We ran DFT (r2SCAN) on H in an interfacial interstitial site of the Si0.5Ge0.5/Ge(001) heterostructure (1.55×10¹⁴ cm⁻²) (remark: the alloy is an ordered stand-in) and found that its segregation energy from bulk Ge is -0.14 eV, its segregation energy E_seg from the Si0.5Ge0.5 interior is 0.04 eV and its solute partitioning energy from germanium into Si0.5Ge0.5 is -0.18 eV.
We ran hybrid DFT (HSE06) on interstitial F at the In0.5Al0.5As/InP(001) interface (1.43×10¹⁴ cm⁻²) and found that its segregation energy E_seg from the InP interior is -0.72 eV, its segregation energy E_seg from the In0.5Al0.5As interior is 0.01 eV and its partition energy E_part (in In0.5Al0.5As − in InP) is -0.72 eV.
We ran DFT (r2SCAN) on Sn in place of Si at the interface of MoSi2(110) on Si(111) (0.49×10¹⁴ per cm²) (remark: a nearly equal site gives another shift; the contact is strongly strained; an idealized interface; this method failed its lab check) and found that its segregation energy from bulk Si is -0.34 eV and its segregation energy E_seg from the MoSi2 interior is -2.19 eV.
We ran DFT (r2SCAN) on Sb occupying the Si site at the SiO2/Si(111) boundary, graded model (1.95×10¹⁴ cm⁻²) (remark: a nearly equal site gives another shift; an idealized interface; this method failed its lab check) and found that its segregation energy from bulk Si is 0.09 eV.
When Pt substituting for Ni at the type-B NiSi2(111)/Si(111) interface (1.95×10¹⁴ cm⁻²) is calculated with DFT (r2SCAN) (remark: an idealized interface; this method failed its lab check), the segregation energy E_seg from the NiSi2 interior is -0.24 eV and the Schottky barrier height change for electrons relative to the clean interface is -0.03 eV.
We ran DFT (r2SCAN) on Ga in place of Ge or Si at the interface of Si0.5Ge0.5 on Si(111) (0.65×10¹⁴ per cm²) (remark: the alloy is an ordered stand-in) and found that its segregation energy from bulk Si is -0.22 eV and its segregation energy E_seg from the Si0.5Ge0.5 interior is 0.07 eV.